1. KPbNpCl6 [P-31c]: r2SCAN+rVV10 Np-projected spin moment magnitude from a calculation with spin-orbit coupling 3.56 μB
2. Ni₄Cu₃ [#139], using the Zn₄Cu₃ cell parameters: HSE12s (remark: doubtful: it relaxed to a cell whose proportions differ from the given one's by over 8%) DOS near EF (about ±0.2 eV) 0.274 states/eV per atom, electron spin polarization in an energy window around EF -11.00 %, maximum atom-resolved spin moment 1.018 μB
3. CaAg₂SiF₈ [#10]: r2SCAN meta-GGA principal component of the electric field gradient at the silicon site -1.61 ×10²¹ V/m², quadrupole asymmetry parameter for silicon 0.47
4. ordered GaP₀.₂₅As₀.₇₅ [#156]: r2SCAN meta-GGA lowest zone-center optical phonon frequency (negative if imaginary) 53.34 cm^-1, κl,avg (300 K) 34.30 W m⁻¹ K⁻¹, lattice thermal conductivity perpendicular to the c axis at room temperature 36.96 W m⁻¹ K⁻¹, mean κ_lat of the monoisotopic crystal at room temperature 35.12 W m⁻¹ K⁻¹